Simulation summary

Task: estimate the r2SCAN+rVV10 result for technetium(IV) chloride (TcCl4) (space group Pbca) (T/K = 300).
Answer: median speed (heat carriers along the best direction) 1.4 km/s and median lifetime (heat carriers along the best direction) 6.4 ps